Calculated properties

compound; space group; case; method; remark; result; experiment
Ir3Y2Ge5; P4mm, No. 99; -; r²SCAN; -; "shear modulus 40 GPa; Young's modulus 110 GPa"; -
MnGe3O8; Cmmm; -; HSE06; -; "largest atomic moment 2.59 μB; magnetisation 0.00 T; lead of parallel spins over the best other order -3 meV per magnetic atom"; -
Pa2K2Te5; Cmce, No. 64; -; r2SCAN+rVV10; -; site moments (Pa) 0.98 μB; -
VCu3Te3S; R3m, No. 160; -; r²SCAN; -; isochoric specific heat at 298 K 0.284 J/(g K); -
CdPbSrO2Cl2; Cm, No. 8; -; r²SCAN; -; "electrons per atom (filled shells, Pb 6s) 1.8; band centre from the valence band top (filled shells, Pb 6s) -5.55 eV; electrons per atom (filled shells, Pb 6p) 1.1; band centre from the valence band top (filled shells, Pb 6p) -2.36 eV; electrons per atom (filled shells, Cd 4d) 9.9; band centre from the valence band top (filled shells, Cd 4d) -7.17 eV"; -
AgGaSe2O8; C2/m, No. 12; -; HSE06; -; computed band gap 3.22 eV; -
GaF3; Pm-3m; -; r²SCAN; -; computed band gap 5.58 eV; GaF3 (R-3c): band gap = 9.8 eV
MgNa2Cl4; Imma, No. 74; -; r2SCAN+rVV10; -; "density 2.09 g/cm³; energy above competing phases 38 meV/atom; cohesive energy 3.48 eV/atom"; -
CdSeO4; Pmn21, No. 31; -; r²SCAN; -; bulk modulus 58 GPa; -
Ge19S22; Amm2, No. 38; -; r2SCAN+D4; -; bulk modulus 25 GPa; -
MoCdF6; R-3, No. 148; -; r2SCAN+U; -; "other spins edge below the valence band top 2.66 eV; other spins edge above the conduction band bottom 1.14 eV"; -
BiTlTe2; Fd-3m, No. 227; (100) face; r2SCAN+rVV10; -; surface ionization energy 4.83 eV; -
F-43m SiC(110) on P-1 Mg2V2O7(001); -; -; r2SCAN+rVV10; -; "work of separation 2.47 J/m²; shortest distance across 1.67 Å; interface dipole 0.84 eV"; -
AlIn3Sb4; P-43m, No. 215; Sb antisite on the Al site, defect formation energy minimized over growth conditions; r2SCAN+rVV10 with HSE06 band edges; -; "formation energy with Fermi level at valence band top (charge +2) 0.56 eV; formation energy with Fermi level at valence band top (charge +1) 0.85 eV; formation energy with Fermi level at valence band top (charge 0) 1.51 eV; formation energy with Fermi level at valence band top (charge -1) 2.79 eV"; -
glassy Al0.64La0.29Si0.07O1.155N0.253; -; -; r2SCAN+rVV10; a learned potential made the glass; "density 4.328 g/cm³; Young's modulus 126.000 GPa; mean coordination of the cations 5.008; mean bond length 2.098 Å; formation energy -2.999 eV/atom"; -
Ga2EuSe4; Fddd, No. 70; -; HSE06; -; energy of formation -1.20 eV/atom; -
P63/mmc NbSe2(0001) on P63/mmc InSe(0001); -; -; r2SCAN+rVV10; -; "shortest distance across 3.52 Å; interface dipole 0.231 eV"; -
NbTa3Hf2C6; P-3m1, No. 164; -; SCAN; -; density of states within about 0.4 eV of the Fermi level 0.277 states/eV per atom; -
SrCaMg2F8; I-4; -; r²SCAN; -; "electron density of states mass 0.55 m_e; effective density of conduction states at 300 K 1e+19 per cm³; distance to the next conduction band 2.13 eV; hole mass 11 m_e; hole density of states mass 23 m_e; effective density of valence states at 300 K 2.8e+21 per cm³"; -
Co4Zr4Ge7; I4/mmm, No. 139; -; r²SCAN; -; energy of formation -0.56 eV/atom; -
Tb2Te4O11; C2/c, No. 15; -; r²SCAN; -; "electrons per atom (filled shells, Tb 5d) 1.2; band centre from the valence band top (filled shells, Tb 5d) -3.34 eV; electrons per atom (filled shells, Te 5s) 1.3; band centre from the valence band top (filled shells, Te 5s) -8.07 eV; electrons per atom (filled shells, Te 5p) 1.9; band centre from the valence band top (filled shells, Te 5p) -4.28 eV"; -
Pt3NaB; P6/mmm, No. 191; (10-13) face; PBEsol; -; surface energy 1.70 J/m2; -
Ba2SnPbO6; C2/m; -2% uniaxial strain along [100]; PBEsol; -; "energy relative to the unstrained cell 3.368 meV/atom; uniaxial stress, positive in tension -3.656 GPa"; -
RbAu5; P6/mmm; (10-10) surface, ending in half a plane of RbAu over Au; r²SCAN; -; "outer atoms move out from slab middle (Rb) 0.15 Å; outer atoms move out from slab middle (Au) -0.19 Å"; -
orthorhombic Rb2P3(011)/tetragonal Bi2OS2(001) stack; -; -; r2SCAN+rVV10; -; "work of separation 0.35 J/m²; shortest distance across 3.14 Å"; -
GaAs; -; As-O pair (As(Ga)–O(As)); r²SCAN; the host may rearrange around O_As(-1); binding energy (positive if they attract) (As_Ga(0) + O_As(-1) → As_Ga–O_As(-1)) 1.45 eV; -
Zn3HgS2Se2; P3m1, No. 156; -; AM05+U; -; hole mass (harmonic mean over directions) 0.335 m_e; -
Cd2OSe; Cmc21, No. 36; (110) face, film thickness 3.6 Å; LDA; doubtful: it includes the strain energy of another functional's geometry; surface energy 0.52 J/m2; -
IrRhMoW; Pmmm, No. 47; -; r²SCAN; -; "elastic constant (C11) 470 GPa; elastic constant (C12) 217 GPa; elastic constant (C13) 289 GPa; elastic constant (C22) 559 GPa; elastic constant (C23) 212 GPa; elastic constant (C33) 466 GPa"; -
Mg4Au4Al3Ga; P-43m; -; MACE-MPA-0 (machine-learned potential); -; lowest optical phonon at the zone centre (negative if imaginary) 60.53 cm⁻¹; -
FeBaP2O7; P21/c, No. 14; -; r2SCAN+U; -; "energy above hull 0.0 meV/atom; density 4.03 g/cm³"; -
FeAgF4; Cmcm, No. 63; -; r2SCAN+U; -; net moment 0.00 μB/atom; -